{"formula": "cubic HfPdPtIn", "sg": "F-43m", "xc": "r2SCAN", "closest Hf–Pd contact distance [Å]": 2.84, "closest Hf–Pt contact distance [Å]": 2.84, "closest Pd–In contact distance [Å]": 2.84}
{"formula": "orthorhombic CuScOS", "sg": "P222_1", "xc": "r2SCAN", "closest Sc–O contact distance [Å]": 2.10, "closest Cu–S contact distance [Å]": 2.12}